Simulation summary

Within r²SCAN, TaRuP (F-43m) is found to have a minimum directional electron effective mass of 0.31 mₑ, a maximum directional electron effective mass of 0.31 mₑ, a CB to CB+1 separation ΔE at the CBM k-point of 1.61 eV, a minimum interband spacing to the next-higher band over near-edge electron states of 1.49 eV, an abs(Ec↑ − Ec↓) of 0.00 eV and a mh* along the lightest direction of 0.65 mₑ.